Simulation summary

* Ta9VO25 (space group I-4), Ta vacancy, site 8g at 0.12 0.68 1.0: r2SCAN with HSE06 band edges (remark: further charges may be stable) ZPL position for electron capture by a center of charge +2 2.45 eV, relaxation energy for electron capture in charge state +2 2.27 eV
* GaAuS2 (space group Cc, #9), Au_i: r2SCAN with HSE06 band edges zero-phonon line energy E_ZPL for capture of a hole by the defect with charge -1 1.16 eV, lattice relaxation energy for hole capture by the -1 charge state 0.57 eV, peak photon energy emitted if hole capture by the -1 charge state is radiative 0.58 eV, photoluminescence linewidth at 300 K for recombination of a valence-band hole with the defect in charge state -1 0.41 eV
* CdCu2GeTe3S (space group Cm, #8), Co_Cu: r2SCAN+rVV10 with HSE06 band edges (remark: further charges may be stable) ZPL position for electron capture by a center of charge +1 0.38 eV, relaxation energy for electron capture in charge state +1 0.14 eV, average phonon energy for electron capture in charge state +1 16 meV, lower-bound estimate of the Huang–Rhys parameter S for electron trapping in charge state +1 9.0, classical barrier for nonradiative electron capture in the +1 charge state 0.10 eV, emission maximum assuming radiative electron capture by a center of charge +1 0.24 eV
* Ga2BaSi2O8 (space group C2/c, #15), O_i: r2SCAN with HSE06 band edges zero-phonon line energy E_ZPL for capture of a hole by the defect with charge -1 3.00 eV, classical activation energy for non-radiative capture of a hole by the defect with charge -1 0.04 eV